Calculated properties

DFT (r2SCAN) predicts that Ca3Ta3WN8 (R-3m) has a small-sphere absorption in water over the 400–700 nm range of 11 μm²/μm³ and a small-sphere absorption in water over the 700–1350 nm range of 19 μm²/μm³.

DFT (r2SCAN) predicts that divanadium phosphide (P6̄2m, hexagonal) has a small-sphere absorption in water over the 400–700 nm range of 12 μm²/μm³ and a small-sphere absorption in water over the 700–1350 nm range of 2.9 μm²/μm³.

DFT (r2SCAN) predicts that GaPd₃Sc (Cmcm, orthorhombic) has a small-sphere absorption in water over the 400–700 nm range of 20 μm²/μm³ and a small-sphere absorption in water over the 700–1350 nm range of 6.6 μm²/μm³.

DFT (r2SCAN) predicts that C11b PdTi₂ has a small-sphere absorption in water over the 400–700 nm range of 16 μm²/μm³ and a small-sphere absorption in water over the 700–1350 nm range of 3.9 μm²/μm³.

DFT (r2SCAN) predicts that BaCu2Ga (P63/mmc) has a small-sphere absorption in water over the 400–700 nm range of 35 μm²/μm³ and a small-sphere absorption in water over the 700–1350 nm range of 5.6 μm²/μm³.

DFT (r2SCAN) gives tricopper silicide (Imm2, orthorhombic) a small-sphere absorption in water over the 400–700 nm range of 15 μm²/μm³ and a small-sphere absorption in water over the 700–1350 nm range of 4.9 μm²/μm³.

DFT (r2SCAN) gives In₂PtSr₂ (C2/m, monoclinic) a small-sphere absorption in water over the 400–700 nm range of 28 μm²/μm³ and a small-sphere absorption in water over the 700–1350 nm range of 7.0 μm²/μm³.

r²SCAN+rVV10 gives BrIr₂La₄ (R3̄m, rhombohedral) a small-sphere absorption in water over the 400–700 nm range of 17 μm²/μm³ and a small-sphere absorption in water over the 700–1350 nm range of 7.6 μm²/μm³.

r²SCAN+rVV10 predicts that LaYTe2 (R-3m) has a small-sphere absorption in water over the 400–700 nm range of 24 μm²/μm³ and a small-sphere absorption in water over the 700–1350 nm range of 20 μm²/μm³.

DFT (r2SCAN) predicts that Ir₂LaZn₄ (P4₂/mnm, tetragonal) has a small-sphere absorption in water over the 400–700 nm range of 14 μm²/μm³ and a small-sphere absorption in water over the 700–1350 nm range of 4.6 μm²/μm³.

DFT (r2SCAN) predicts that AgGa₂PdSr (I4̄m2, tetragonal) has a small-sphere absorption in water over the 400–700 nm range of 36 μm²/μm³ and a small-sphere absorption in water over the 700–1350 nm range of 4.5 μm²/μm³.

DFT (r2SCAN) gives Co₄Ga₁₁Zn (P2/m, monoclinic) a small-sphere absorption in water over the 400–700 nm range of 7.0 μm²/μm³ and a small-sphere absorption in water over the 700–1350 nm range of 3.7 μm²/μm³.

DFT (r2SCAN) predicts that Si₆Ta₅Ti₅ (Amm2, orthorhombic) has a small-sphere absorption in water over the 400–700 nm range of 13 μm²/μm³ and a small-sphere absorption in water over the 700–1350 nm range of 4.9 μm²/μm³.

DFT (r2SCAN) predicts that Pd₂Zn (P3̄m1, trigonal) has a small-sphere absorption in water over the 400–700 nm range of 19 μm²/μm³ and a small-sphere absorption in water over the 700–1350 nm range of 4.4 μm²/μm³.

DFT (r2SCAN) predicts that AsLaPd (P6̄m2, hexagonal) has a small-sphere absorption in water over the 400–700 nm range of 13 μm²/μm³ and a small-sphere absorption in water over the 700–1350 nm range of 1.9 μm²/μm³.

DFT (r2SCAN) predicts that O₂Zr₅ (C2/c, monoclinic) has a small-sphere absorption in water over the 400–700 nm range of 14 μm²/μm³ and a small-sphere absorption in water over the 700–1350 nm range of 5.0 μm²/μm³.

DFT (r2SCAN) gives CaIn₂SrZn₂ (P3̄m1, trigonal) a small-sphere absorption in water over the 400–700 nm range of 22 μm²/μm³ and a small-sphere absorption in water over the 700–1350 nm range of 4.3 μm²/μm³.

DFT (r2SCAN) predicts that CaIrP (I4₁md, tetragonal) has a small-sphere absorption in water over the 400–700 nm range of 18 μm²/μm³ and a small-sphere absorption in water over the 700–1350 nm range of 7.5 μm²/μm³.

DFT (r2SCAN) predicts that Ni₇P₂Sn (I4/mmm, tetragonal) has a small-sphere absorption in water over the 400–700 nm range of 21 μm²/μm³ and a small-sphere absorption in water over the 700–1350 nm range of 5.2 μm²/μm³.

DFT (r2SCAN) gives CaGaPt₂Zn (I4̄m2, tetragonal) a small-sphere absorption in water over the 400–700 nm range of 21 μm²/μm³ and a small-sphere absorption in water over the 700–1350 nm range of 6.1 μm²/μm³.

DFT (r2SCAN) predicts that Mo₃W (R3̄m, rhombohedral) has a small-sphere absorption in water over the 400–700 nm range of 9.1 μm²/μm³ and a small-sphere absorption in water over the 700–1350 nm range of 4.9 μm²/μm³.

DFT (r2SCAN) predicts that Hf3GaC (Cmcm) has a small-sphere absorption in water over the 400–700 nm range of 16 μm²/μm³ and a small-sphere absorption in water over the 700–1350 nm range of 7.3 μm²/μm³.

DFT (r2SCAN) predicts that FeGeRh₄Zn₂ (P4/mmm, tetragonal) has a small-sphere absorption in water over the 400–700 nm range of 11 μm²/μm³ and a small-sphere absorption in water over the 700–1350 nm range of 4.7 μm²/μm³.

DFT (r2SCAN) gives Au₃Ba₂Pd (Pmm2, orthorhombic) a small-sphere absorption in water over the 400–700 nm range of 18 μm²/μm³ and a small-sphere absorption in water over the 700–1350 nm range of 8.3 μm²/μm³.